- rhombohedral Ac3 K3 Pa1 S8 in R-3m, #166: r2SCAN+rVV10 shifted to the HSE06 gap calculated offset of the absorption onset above the band gap 0.15 eV, photon energy hν at the 10 per micron onset of direct absorption 4.79 eV, direct absorption coefficient at 589 nm 0.33 per μm, ideal solar cell efficiency for a 0.5 μm thick absorber with direct absorption only 10.7 %
- tetragonal Cl5 Cs3 I2 Sn2 in I4/mmm, #139: r2SCAN+rVV10 shifted to the HSE06 gap calculated offset of the absorption onset above the band gap 0.00 eV, photon energy hν at the 10 per micron onset of direct absorption 2.55 eV, direct absorption coefficient at 589 nm 5.2 per μm, ideal solar cell efficiency for a 0.5 μm thick absorber with direct absorption only 27.0 %